Calculated properties

Formula  Space group  Functional  Result
AgAsSi  R3m, No. 160  r²SCAN+rVV10  conventional cell volume (hexagonal axes) 204.1 Å³; number of formula units Z 3
LuPt$_5$  P6/mmm, No. 191  vdW-DF-cx  conventional cell volume (Z = 1) 106.2 Å³; volume per atom 17.70 Å³
Rh2SnSb  Pmc21  r²SCAN  conventional cell volume 148.7 Å³; number of atoms in the cell 8; volume per atom 18.59 Å³
CsN$_2$Nb  I$\bar{4}$2d, No. 122  PBE  conventional cell volume 346.9 Å³; number of atoms in the cell 16
Bi$_3$La$_4$Sb  Pm$\bar{3}$m, No. 221  PET-MAD-S 1.6 (machine-learned potential)  conventional cell volume (Z = 1) 291.3 Å³
AuTh  Cmcm, No. 63  AM05  conventional cell volume 200.2 Å³; number of formula units Z 4; volume per atom 25.03 Å³
Ag$_2$CuSbSe$_4$  Amm2, No. 38  PET-OMAD-S (machine-learned potential)  conventional cell volume 372.1 Å³; number of formula units Z 2
Mo$_2$NiRu  I4/mmm, No. 139  optPBE-vdW  conventional cell volume (8 atoms) 112.9 Å³; volume per atom 14.11 Å³
SiPN3  Cc  r²SCAN+rVV10  conventional cell volume (Z = 4) 222.6 Å³
S$_2$Se$_2$SnW  P$\bar{3}$m1, No. 164  rVV10  conventional cell volume 135.2 Å³; number of formula units Z 1; volume per atom 22.53 Å³
Al$_7$Cd$_6$GaPt$_2$Sr$_4$  I$\bar{4}$2m, No. 121  PBEsol  conventional cell volume 891.9 Å³; number of formula units Z 2
CsCu$_2$I$_4$Tl  I222, No. 23  PBEsol  conventional cell volume (Z = 2) 628.3 Å³
Cu$_2$GeTe$_4$Zn  Ama2, No. 40  PBEsol  conventional cell volume 849.4 Å³; number of atoms in the cell 32
O$_4$WY  Cmmm, No. 65  LDA  conventional cell volume (Z = 2) 151.3 Å³
NaCo2In9  P6/mmm  r²SCAN+rVV10  conventional cell volume 271.8 Å³; number of atoms in the cell 12; volume per atom 22.65 Å³
La3YO6  R-3  HSE06  conventional cell volume (hexagonal axes) 1043 Å³; number of formula units Z 6; volume per atom 17.38 Å³